DFT results

Compound & Symmetry & System & Method & Remark & Result \\
\hline
palladium(II) sulfate & C2/c, #15 & point defect $\mathrm{Cl_{O}}$, on the 8f position with (x, y, z) = (0.01, 0.22, 0.09) & DD-RSH-CAM & - & (+1/0) thermodynamic transition level above the valence band edge 3.43 eV; (+1/0) thermodynamic transition level below the conduction band edge 2.22 eV; (0/−1) thermodynamic transition level above the valence band edge 3.73 eV; (0/−1) thermodynamic transition level below the conduction band edge 1.91 eV \\
MgCdSi$_2$P$_4$ & I$\bar{4}$, #82 & point defect $\mathrm{V_{Si}}$, Wyck. 2d, x/a = 0, y/b = 0.5, z/c = 0.75 & DFT-HSE06 & further charges may be stable & (+2/+1) thermodynamic transition level above the valence band edge 0.91 eV; (+2/+1) thermodynamic transition level below the conduction band edge 1.21 eV; (+1/0) thermodynamic transition level above the valence band edge 0.91 eV; (+1/0) thermodynamic transition level below the conduction band edge 1.20 eV; (0/−1) thermodynamic transition level above the valence band edge 2.10 eV; (0/−1) thermodynamic transition level below the conduction band edge 0.01 eV \\